r2SCAN meta-GGA gives amorphous SiO₂/largely crystalline HfO₂ with a layer of Ga-C oxide containing 75% Ga and 25% C (remark: a learned potential made the glass) a threshold shift of 0.051 V, an added thickness of 2.433 Å and an energy per cation from its crystalline oxide of 0.231 eV.